compound, space group, theory, electron phonon coupling lambda, three lowest branches share of lambda [%], superconducting temperature [K], superconducting temperature anisotropic [K], superconducting temperature by McMillan's formula [K], superconducting temperature by Allen and Dynes formula [K]
Ti2V3C4, No. 12, r²SCAN, 0.41, 24, 0.85, 2.6, 1.0, 1.0